Calculations on HgIn2Te2 (space group P21/m) with Eliashberg theory (on r2SCAN's linear response, with PBEsol's spin-orbit correction) yield a r2SCAN superconducting coherence length in the clean limit, including any spin-orbit correction of 144 nm, a λ × mean-squared phonon energy from r2SCAN (SOC correction included, if any) of 54 meV² and a logarithmic average phonon frequency ω_log of 5.0 meV.